InMgSbTe (space group P3m1) | r²SCAN+rVV10 | unit cell volume (4 atoms): 124.5 Å³ | volume per atom: 31.13 Å³
Ga$_{4}$Zn$_{3}$Mg$_{2}$ (space group Fmmm) | PET-OMAD-S (machine-learned potential) | unit-cell volume (Z = 4): 609.6 Å³
MgCa$_{4}$ (space group I4/m) | hybrid DFT (HSE06) | cell volume: 393.5 Å³ | number of formula units Z: 2 | volume per atom: 39.35 Å³
MoZnBa$_{2}$O$_{6}$ (space group Fm-3m) | DFT (PBEsol) | volume of the conventional unit cell (Z = 4): 524.6 Å³
SnInZr$_{2}$ (space group P4/mmm) | r²SCAN+SOC | volume of the conventional unit cell: 88.30 Å³ | number of formula units Z: 1
FeCo$_{3}$Na$_{4}$O$_{8}$ (space group R-3m) | r²SCAN+U | unit cell volume (hexagonal axes): 451.2 Å³ | number of formula units Z: 3
Sc$_{4}$Pb$_{3}$O$_{9}$ (space group R-3m) | hybrid DFT (HSE06) | conventional cell volume (hexagonal axes): 671.0 Å³ | number of atoms in the cell: 48
RhBa$_{3}$Se$_{5}$ (space group P6$_{3}$/mcm) | DFT (r2SCAN) | cell volume V: 507.1 Å³ | number of atoms in the cell: 18
TaSbSe$_{5}$ (space group I4mm) | DFT (PBEsol) | volume of the conventional unit cell (14 atoms): 625.2 Å³
SnGe$_{3}$Se$_{4}$ (space group C2/m) | DFT (r2SCAN) | volume of the conventional unit cell: 376.7 Å³ | number of formula units Z: 2
MoReO$_{6}$ (space group P4mm) | DFT (PBEsol) | cell volume: 108.0 Å³ | number of formula units Z: 1
RbNCO (space group R3m) | MACE-MPA-0 (machine-learned potential) | conventional cell volume (hexagonal axes, Z = 3): 282.0 Å³ | volume per atom: 23.50 Å³
GaIn$_{2}$Zr$_{3}$ (space group P4/mmm) | OFR2 | cell volume: 122.4 Å³ | number of atoms in the cell: 6
Ni6Cu5As (space group Immm) | DFT (r2SCAN) | unit cell volume: 266.4 Å³ | number of formula units Z: 2
WTa$_{5}$C$_{6}$ (space group C2/m) | MACE-MPA-0 (machine-learned potential) | conventional cell volume (24 atoms): 265.6 Å³ | volume per atom: 11.07 Å³
1T-Sc2CCl2 (space group P-3m1) | r²SCAN+D4 | unit-cell volume: 90.85 Å³ | number of formula units Z: 1
Ir$_{5}$CoFe$_{6}$ (space group Immm) | DFT (r2SCAN) | unit cell volume: 319.2 Å³ | number of atoms in the cell: 24
Na$_{3}$BO$_{3}$ (space group P6$_{3}$/m) | DFT (PBE) | unit cell volume: 177.2 Å³ | number of atoms in the cell: 14
LiCN (space group Pnma) | DFT (r2SCAN) | cell volume: 210.1 Å³ | number of formula units Z: 4 | volume per atom: 17.51 Å³
MgS (space group P6$_{3}$mc) | LAK | volume of the unit cell (Z = 8): 362.6 Å³
HgLi$_{2}$Se (space group Fm-3m) | vdW-DF | conventional cell volume: 322.0 Å³ | number of atoms in the cell: 16
Al$_{2}$NiTi (space group I4/mmm) | SevenNet-0 (machine-learned potential) | cell volume V: 113.6 Å³ | number of formula units Z: 2
Y5Fe2O12 (space group C2/m) | PBE+U | volume of the conventional unit cell (38 atoms): 484.9 Å³
Li$_{2}$CO$_{3}$ (space group P6$_{3}$/mmc) | DFT (r2SCAN) | unit-cell volume: 112.5 Å³ | number of formula units Z: 2